Ag5IO6 [R-3c] / DFT (r2SCAN) / elastic constant (C11): 115 GPa / elastic constant (C12): 87.2 GPa / elastic constant (C13): 93.5 GPa / elastic constant (C33): 152 GPa / elastic constant (C44): 17.2 GPa / elastic constant (C14): -3.3 GPa
Ca5Ge3 [I4/mcm, No. 140] / DFT (r2SCAN) / mean on site force constant (Ca): 62 N/m / mean on site force constant (Ge): 77 N/m
Sc2RhIn8 [P4/mmm, No. 123] / DFT (r2SCAN) / colour CIELAB (L*): 84 / colour CIELAB (a*): -1 / colour CIELAB (b*): 4 / colour CIELAB (C*): 4
TiAu2 [I4/mmm], -2.4% biaxial strain in the (100) plane / DFT (LDA) / magnetic moment: 0.06 μB/atom
Zr2Zn3 [Cmcm, No. 63], (001) face, 8.4 Å film / DFT (LDA) / calculated band gap: 0.00 eV
Ta5S8 [C2/m, No. 12] / r2SCAN+rVV10 / hydrostatic bulk modulus: 66.6 GPa
amorphous Si58Al30Zr12 oxide / r2SCAN+rVV10 (remark: a learned potential made the glass) / harmonic heat capacity (100 K): 0.243 J/(g K) / harmonic heat capacity (150 K): 0.385 J/(g K) / harmonic heat capacity (200 K): 0.503 J/(g K) / harmonic heat capacity (250 K): 0.602 J/(g K) / harmonic heat capacity (300 K): 0.683 J/(g K) / harmonic heat capacity (400 K): 0.803 J/(g K)
Ca2PdPt4Si3 [P-4m2, No. 115] / DFT (r2SCAN) / field gradient Vzz (Ca): 1.89 ×10²¹ V/m² / field gradient's asymmetry (Ca): 0.05 / quadrupole coupling size (Ca): 1.86 MHz / highest NQR line (Ca): 0.399 MHz / field gradient Vzz (Pd): -3.10 ×10²¹ V/m² / field gradient's asymmetry (Pd): 0.00
CuHF3 [P21/c, No. 14] / DFT (r2SCAN) / energy above hull: 25 meV/atom / cohesive energy: 3.51 eV/atom / density: 3.89 g/cm³
GaAlB2N4 [Cm, No. 8] / DFT (PBEsol) / bulk modulus: 263 GPa
Cd3SnSeTe3 [R3m, No. 160] / DFT (r2SCAN) / density: 6.866 g/cm³ / mean distance to the nearest neighbour: 2.995 Å / lattice constant a: 4.293 Å / mean distance from the Cd site to its 6 nearest neighbours: 3.016 Å
BaSr(SeO3)2 [R-3, No. 148], hole carriers / r2SCAN + SOC / Seebeck coefficient at 900 K (doping 1e+18 per cm³): 759 μV/K / Seebeck coefficient at 900 K (doping 1e+19 per cm³): 561 μV/K / Seebeck coefficient at 900 K (doping 1e+20 per cm³): 363 μV/K / Seebeck coefficient at 900 K (doping 1e+21 per cm³): 169 μV/K
L12 PtPd3 / SCAN / volume: 14.7 Å³/atom
K2TlGaSe6 [Cm, No. 8] / DFT (r2SCAN) / calculated band gap: 0.40 eV
ordered Zr0.5Ti0.5Mn2 [R3m, No. 160] / DFT (r2SCAN) (remark: metallic, and in good metals electrons carry most of the heat) / bulk over shear modulus: 0.87 / longitudinal sound speed: 5.33 km/s / transverse sound speed: 3.59 km/s / mean sound speed: 3.92 km/s / Debye temperature: 468 K / minimum lattice thermal conductivity: 1.1 W/(m K)
BaBi2O4 [C2/m, No. 12] / r2SCAN+rVV10 / magnetic moment: 0.00 μB/atom
hexagonal ScRuSi / DFT (r2SCAN) / formation energy: -0.97 eV/atom
Y2MnTe4 [Fd-3m, No. 227], at 300 K / r2SCAN+rVV10 / lattice thermal conductivity: 2.9 W/(m K) / isotopically pure lattice thermal conductivity: 2.9 W/(m K) / lattice thermal conductivity in 100 nm grains: 1.6 W/(m K) / lattice thermal diffusivity: 2.5 mm²/s / isochoric heat capacity: 1.18 MJ/(m³ K) / heat capacity weighted anharmonic linewidth percent of frequency: 1.3
Cu2Hg2O5 [P-1, No. 2] / r2SCAN+rVV10 / calculated least direct gap: 0.55 eV
LaCrO4(OH) [P21/c, No. 14] / DFT (r2SCAN) (remark: without LO-TO splitting) / highest zone-center phonon: 3718 cm-1
NaBiSnS3 [P21/m, No. 11] / r2SCAN+rVV10 / mean Bader basin volume (Na): 9.5 Å³ / mean Bader basin volume (Bi): 21.2 Å³ / mean Bader basin volume (Sn): 25.6 Å³ / mean Bader basin volume (S): 31.4 Å³
Cd3BeTe4 [I-42m, No. 121], missing Cd atom, site 2a at 0 0 0 / r2SCAN+rVV10 with HSE06 band edges / unpaired electrons (charge -1): 1 / unpaired electrons (charge -2): 0.00
Cu4Ag3 [C2/m, No. 12] / DFT (r2SCAN) / mean interband ε2 from 800 to 2500 nm: 9.4
Ba5W2N7 [P-1] / DFT (r2SCAN) / magnetic moment: 0.00 μB/atom
Cs2Rb3TlCl6 [C2/m] / r2SCAN+rVV10 / energy above hull: 30 meV/atom / cohesive energy: 3.28 eV/atom / density: 3.55 g/cm³ / formation energy with spin-orbit coupling: -2.079 eV/atom
junction between InAsP (P content 62.5%) and In0.75Al0.25As0.5P0.5, (001) orientation, at the in-plane lattice constant of In0.75Al0.25As / HSE06 + SOC / electron barrier from the first layer into the second: 0.266 eV / hole barrier from the first layer into the second: 0.0342 eV / calculated first layer's gap: 0.910 eV / calculated second layer's gap: 1.21 eV
Y2ScP3 [I4/mmm, No. 139] / DFT (r2SCAN) / mean Bader basin volume (Y): 14.6 Å³ / mean Bader basin volume (Sc): 11.4 Å³ / mean Bader basin volume (P): 29.8 Å³
PdPt2Au8 [C2/m, No. 12] / DFT (r2SCAN) / mean Bader basin volume (Pd): 15.2 Å³ / mean Bader basin volume (Pt): 16.9 Å³ / mean Bader basin volume (Au): 17.0 Å³
V3OF11 [Pc] / hybrid DFT (HSE06) / sizes of the largest moments within atomic spheres (V): 0.75 μB
Y4TiSi2O9F6 [Cmcm, No. 63] / DFT (r2SCAN) / rms displacement at 298 K (Y, a): 0.066 Å / rms displacement at 298 K (Y, b): 0.065 Å / rms displacement at 298 K (Y, c): 0.069 Å / rms displacement at 298 K (Ti, a): 0.065 Å / rms displacement at 298 K (Ti, b): 0.069 Å / rms displacement at 298 K (Ti, c): 0.058 Å
Hf4CuAu [P4/mmm, No. 123] / DFT (r2SCAN) / interband ε2 (3 eV): 20 / interband ε2 (5 eV): 8.0
Sc3AlO6 [Cmc21, No. 36] / DFT (r2SCAN) / isochoric specific heat at 298 K: 0.700 J/(g K)